Calculated properties

crystal; symmetry; method; result
Lu3Ru2Ge3; Cmcm; r2SCAN meta-GGA; "average Lu Bader charge 1.60 e; average Ru Bader charge -1.07 e; average Ge Bader charge -0.88 e"
BaCa2MgTe4; Cmcm; r2SCAN+rVV10; "average Ba Bader charge 1.44 e; average Ca Bader charge 1.48 e; average Mg Bader charge 1.61 e; average Te Bader charge -1.50 e"
Zr2Co; Immm; r2SCAN meta-GGA; "average Zr Bader charge 0.90 e; average Co Bader charge -1.81 e"
Zn2NiSeO6; C2/c; r2SCAN+U; "average Zn Bader charge 1.37 e; average Ni Bader charge 1.34 e; average Se Bader charge 2.88 e; average O Bader charge -1.16 e"
Sr5PdAg2; Pbam; r2SCAN meta-GGA; "average Sr Bader charge 1.20 e; average Pd Bader charge -2.30 e; average Ag Bader charge -1.84 e"
Tb2Al3Si2; C2/m; r2SCAN meta-GGA; "average Tb Bader charge 1.33 e; average Al Bader charge 0.31 e; average Si Bader charge -1.79 e"
CePd6Bi; P4/mmm; r2SCAN meta-GGA; "average Ce Bader charge 1.51 e; average Pd Bader charge -0.34 e; average Bi Bader charge 0.56 e"
Ba4PSe2Cl; P2/m; r2SCAN+rVV10; "average Ba Bader charge 1.41 e; average P Bader charge -1.90 e; average Se Bader charge -1.44 e; average Cl Bader charge -0.86 e"